Simulation summary

Compound & Symmetry & Functional & Result \\
\hline
SrPt₃Ge & No. 129 & DFT (r2SCAN) & electron occupation of the 5d subshell per platinum atom 9.1; platinum 5d band centre (filled states only, Fermi level at zero) -3.05 eV; electron occupation of the 4s subshell per germanium atom 1.5; germanium 4s band centre (filled states only, Fermi level at zero) -9.40 eV; electron occupation of the 4p subshell per germanium atom 3.0; germanium 4p band centre (filled states only, Fermi level at zero) -3.94 eV \\
ZrOSCl6 & P21/c & r2SCAN+rVV10 & electron occupation of the 4d subshell per zirconium atom 2.0; DOS-weighted average of E − E_VBM over occupied Zr 4d states -2.12 eV; electron occupation of the 2p subshell per oxygen atom 4.7; DOS-weighted average of E − E_VBM over occupied O 2p states -4.21 eV; electron occupation of the 3p subshell per sulfur atom 2.3; DOS-weighted average of E − E_VBM over occupied S 3p states -5.50 eV \\
ScRu₂RhGa₄ & No. 166 & DFT (r2SCAN) & electron occupation of the 3d subshell per scandium atom 2.0; scandium 3d band centre (filled states only, Fermi level at zero) -2.37 eV; electron occupation of the 4d subshell per ruthenium atom 7.5; ruthenium 4d band centre (filled states only, Fermi level at zero) -2.11 eV; electron occupation of the 4d subshell per rhodium atom 8.4; rhodium 4d band centre (filled states only, Fermi level at zero) -2.86 eV \\
HgNiO₂ & No. 166 & r2SCAN+U & electron occupation of the 5d subshell per mercury atom 9.6; DOS-weighted average of E − E_VBM over occupied Hg 5d states -7.46 eV; electron occupation of the 3d subshell per nickel atom 8.2; DOS-weighted average of E − E_VBM over occupied Ni 3d states -2.65 eV; electron occupation of the 2p subshell per oxygen atom 5.1; DOS-weighted average of E − E_VBM over occupied O 2p states -3.16 eV \\
RaSrAmSbO₆ & No. 2 & DFT (r2SCAN) & electron occupation of the 5p subshell per antimony atom 1.1; DOS-weighted average of E − E_VBM over occupied Sb 5p states -6.32 eV; electron occupation of the 2p subshell per oxygen atom 5.1; DOS-weighted average of E − E_VBM over occupied O 2p states -4.04 eV \\
Sr₃Pd₄Sn₂As₂ & No. 164 & DFT (r2SCAN) & electron occupation of the 4s subshell per arsenic atom 1.7; arsenic 4s band centre (filled states only, Fermi level at zero) -10.71 eV; electron occupation of the 4p subshell per arsenic atom 4.3; arsenic 4p band centre (filled states only, Fermi level at zero) -2.50 eV \\
C₃H₇KN₈O₄ & No. 2 & r2SCAN+rVV10 & electron occupation of the 2p subshell per nitrogen atom 3.2; DOS-weighted average of E − E_VBM over occupied N 2p states -5.27 eV; electron occupation of the 1s subshell per hydrogen atom 0.4; DOS-weighted average of E − E_VBM over occupied H 1s states -7.57 eV \\
ZnGe₂P & No. 25 & DFT (r2SCAN) & electron occupation of the 3d subshell per zinc atom 10; zinc 3d band centre (filled states only, Fermi level at zero) -7.09 eV; electron occupation of the 4s subshell per germanium atom 1.4; germanium 4s band centre (filled states only, Fermi level at zero) -8.64 eV; electron occupation of the 4p subshell per germanium atom 2.8; germanium 4p band centre (filled states only, Fermi level at zero) -3.33 eV \\
K₂PtS₂ & No. 71 & DFT (r2SCAN) & electron occupation of the 3p subshell per potassium atom 6.0; DOS-weighted average of E − E_VBM over occupied K 3p states -14.15 eV; electron occupation of the 5d subshell per platinum atom 8.7; DOS-weighted average of E − E_VBM over occupied Pt 5d states -2.68 eV; electron occupation of the 3p subshell per sulfur atom 4.9; DOS-weighted average of E − E_VBM over occupied S 3p states -2.93 eV \\
LaIrGa & Pnma & DFT (r2SCAN) & electron occupation of the 4s subshell per gallium atom 1.2; gallium 4s band centre (filled states only, Fermi level at zero) -6.55 eV; electron occupation of the 4p subshell per gallium atom 2.0; gallium 4p band centre (filled states only, Fermi level at zero) -2.91 eV \\
C₁₆H₁₆N₆O₁₂ & No. 2 & r2SCAN+rVV10 & electron occupation of the 2p subshell per carbon atom 2.6; DOS-weighted average of E − E_VBM over occupied C 2p states -4.84 eV; electron occupation of the 1s subshell per hydrogen atom 0.6; DOS-weighted average of E − E_VBM over occupied H 1s states -5.87 eV; electron occupation of the 2p subshell per oxygen atom 4.5; DOS-weighted average of E − E_VBM over occupied O 2p states -3.05 eV \\
Y2ScZrP4 & P2/m & DFT (r2SCAN) & electron occupation of the 4d subshell per yttrium atom 2.1; electron occupation of the 3d subshell per scandium atom 1.8; electron occupation of the 4d subshell per zirconium atom 2.9; electron occupation of the 3p subshell per phosphorus atom 4.0; phosphorus 3p band centre (filled states only, Fermi level at zero) -3.18 eV \\
La₂NiAu₃Ga₄ & No. 115 & DFT (r2SCAN) & electron occupation of the 5d subshell per gold atom 9.5; gold 5d band centre (filled states only, Fermi level at zero) -5.35 eV; electron occupation of the 4s subshell per gallium atom 1.2; gallium 4s band centre (filled states only, Fermi level at zero) -6.57 eV; electron occupation of the 4p subshell per gallium atom 2.3; gallium 4p band centre (filled states only, Fermi level at zero) -2.96 eV \\
LiBi₃O₄Cl₂ & No. 38 & DFT (r2SCAN) & electron occupation of the 6s subshell per bismuth atom 1.7; DOS-weighted average of E − E_VBM over occupied Bi 6s states -8.07 eV; electron occupation of the 6p subshell per bismuth atom 1.4; DOS-weighted average of E − E_VBM over occupied Bi 6p states -3.18 eV; electron occupation of the 2p subshell per oxygen atom 5.0; DOS-weighted average of E − E_VBM over occupied O 2p states -2.30 eV \\
Ni₂MnGa & No. 139 & DFT (r2SCAN) & electron occupation of the 3d subshell per nickel atom 8.9; nickel 3d band centre (filled states only, Fermi level at zero) -2.43 eV; electron occupation of the 3d subshell per manganese atom 5.6; manganese 3d band centre (filled states only, Fermi level at zero) -2.97 eV; electron occupation of the 4s subshell per gallium atom 1.3; gallium 4s band centre (filled states only, Fermi level at zero) -7.80 eV \\
Ca₅In₂Si₂ & No. 64 & DFT (r2SCAN) & electron occupation of the 5s subshell per indium atom 1.6; indium 5s band centre (filled states only, Fermi level at zero) -5.01 eV; electron occupation of the 5p subshell per indium atom 2.7; indium 5p band centre (filled states only, Fermi level at zero) -0.97 eV; electron occupation of the 3p subshell per silicon atom 4.0; silicon 3p band centre (filled states only, Fermi level at zero) -1.61 eV \\
cesium selenocyanate & No. 62 & r2SCAN+rVV10 & electron occupation of the 4p subshell per selenium atom 4.4; DOS-weighted average of E − E_VBM over occupied Se 4p states -1.45 eV \\
CsCuPaSe₃ & No. 63 & r2SCAN+rVV10 & electron occupation of the 5p subshell per cesium atom 6.0; DOS-weighted average of E − E_VBM over occupied Cs 5p states -9.38 eV; electron occupation of the 3d subshell per copper atom 9.7; DOS-weighted average of E − E_VBM over occupied Cu 3d states -2.74 eV; electron occupation of the 6d subshell per protactinium atom 2.5; electron occupation of the 5f subshell per protactinium atom 1.9 \\
Sc₂VNi₉ & No. 123 & DFT (r2SCAN) & electron occupation of the 3d subshell per scandium atom 2.1; scandium 3d band centre (filled states only, Fermi level at zero) -2.55 eV; electron occupation of the 3d subshell per vanadium atom 3.9; vanadium 3d band centre (filled states only, Fermi level at zero) -2.78 eV; electron occupation of the 3d subshell per nickel atom 8.9; nickel 3d band centre (filled states only, Fermi level at zero) -1.94 eV \\
Sc₈RhPd₂ & No. 12 & DFT (r2SCAN) & electron occupation of the 3d subshell per scandium atom 1.8; scandium 3d band centre (filled states only, Fermi level at zero) -1.40 eV; electron occupation of the 4d subshell per rhodium atom 8.4; rhodium 4d band centre (filled states only, Fermi level at zero) -2.94 eV; electron occupation of the 4d subshell per palladium atom 9.2; palladium 4d band centre (filled states only, Fermi level at zero) -3.65 eV \\
arsenolite (As4O6) & Fd-3m & r2SCAN+rVV10 & electron occupation of the 4s subshell per arsenic atom 1.4; DOS-weighted average of E − E_VBM over occupied As 4s states -6.49 eV; electron occupation of the 4p subshell per arsenic atom 1.7; DOS-weighted average of E − E_VBM over occupied As 4p states -3.10 eV; electron occupation of the 2p subshell per oxygen atom 5.0; DOS-weighted average of E − E_VBM over occupied O 2p states -2.78 eV \\
Fe10OF19 & Amm2 & r2SCAN+U & electron occupation of the 3d subshell per iron atom 6.1; DOS-weighted average of E − E_VBM over occupied Fe 3d states -3.77 eV; electron occupation of the 2p subshell per oxygen atom 5.2; DOS-weighted average of E − E_VBM over occupied O 2p states -3.58 eV; electron occupation of the 2p subshell per fluorine atom 5.7; DOS-weighted average of E − E_VBM over occupied F 2p states -5.74 eV \\
TiV2W5 & I4/mmm & DFT (r2SCAN) & electron occupation of the 3d subshell per titanium atom 2.9; titanium 3d band centre (filled states only, Fermi level at zero) -1.58 eV; electron occupation of the 3d subshell per vanadium atom 3.9; vanadium 3d band centre (filled states only, Fermi level at zero) -1.54 eV; electron occupation of the 5d subshell per tungsten atom 5.0; tungsten 5d band centre (filled states only, Fermi level at zero) -2.27 eV \\
Cs₆OTe₂ & No. 225 & r2SCAN+rVV10 & electron occupation of the 5p subshell per cesium atom 5.9; DOS-weighted average of E − E_VBM over occupied Cs 5p states -8.68 eV; electron occupation of the 2p subshell per oxygen atom 5.4; DOS-weighted average of E − E_VBM over occupied O 2p states -0.62 eV; electron occupation of the 5s subshell per tellurium atom 1.8; DOS-weighted average of E − E_VBM over occupied Te 5s states -8.92 eV \\
Nb₃AuN & No. 63 & DFT (r2SCAN) & electron occupation of the 4d subshell per niobium atom 4.0; niobium 4d band centre (filled states only, Fermi level at zero) -2.58 eV; electron occupation of the 5d subshell per gold atom 9.4; gold 5d band centre (filled states only, Fermi level at zero) -5.39 eV; electron occupation of the 2p subshell per nitrogen atom 4.0; nitrogen 2p band centre (filled states only, Fermi level at zero) -6.19 eV \\
FeC₆N₆H₄ & No. 14 & r2SCAN+rVV10 & electron occupation of the 1s subshell per hydrogen atom 0.5; DOS-weighted average of E − E_VBM over occupied H 1s states -10.16 eV \\
cesium tetraphenylborate & No. 121 & r2SCAN+rVV10 & electron occupation of the 5p subshell per cesium atom 6.0; DOS-weighted average of E − E_VBM over occupied Cs 5p states -6.81 eV; electron occupation of the 2p subshell per boron atom 2.3; DOS-weighted average of E − E_VBM over occupied B 2p states -3.19 eV; electron occupation of the 2p subshell per carbon atom 3.2; DOS-weighted average of E − E_VBM over occupied C 2p states -4.43 eV \\
RbLaCdS₃ & No. 63 & r2SCAN+rVV10 & electron occupation of the 4p subshell per rubidium atom 6.0; DOS-weighted average of E − E_VBM over occupied Rb 4p states -9.88 eV; electron occupation of the 5d subshell per lanthanum atom 1.8; electron occupation of the 4f subshell per lanthanum atom 0.2; DOS-weighted average of E − E_VBM over occupied La 4f states -0.69 eV; electron occupation of the 4d subshell per cadmium atom 10 \\
C5H15Cl2NPW & P-1 & r2SCAN+rVV10 & electron occupation of the 2p subshell per carbon atom 3.3; DOS-weighted average of E − E_VBM over occupied C 2p states -5.29 eV; electron occupation of the 3p subshell per phosphorus atom 2.4; DOS-weighted average of E − E_VBM over occupied P 3p states -4.20 eV; electron occupation of the 3p subshell per chlorine atom 5.5; DOS-weighted average of E − E_VBM over occupied Cl 3p states -2.75 eV \\
copper(II) hydrogen selenite & No. 14 & r2SCAN+U & electron occupation of the 2p subshell per oxygen atom 4.9; DOS-weighted average of E − E_VBM over occupied O 2p states -3.05 eV \\
Sr₆PdAu₃ & No. 11 & DFT (r2SCAN) & electron occupation of the 4d subshell per palladium atom 9.7; palladium 4d band centre (filled states only, Fermi level at zero) -2.67 eV; electron occupation of the 5d subshell per gold atom 9.9; gold 5d band centre (filled states only, Fermi level at zero) -4.75 eV \\
BaAgCrSe₃ & No. 11 & DFT (r2SCAN) & electron occupation of the 4d subshell per silver atom 9.8; DOS-weighted average of E − E_VBM over occupied Ag 4d states -4.21 eV; electron occupation of the 5p subshell per barium atom 6.0; DOS-weighted average of E − E_VBM over occupied Ba 5p states -13.38 eV; electron occupation of the 3d subshell per chromium atom 4.7; DOS-weighted average of E − E_VBM over occupied Cr 3d states -2.49 eV \\